DFT results

With DFT-HSE06, we obtain for O$_{6}$WY$_{2}$ (space group P321) a unit cell volume of 360.4 Å³ and a number of atoms in the cell of 27.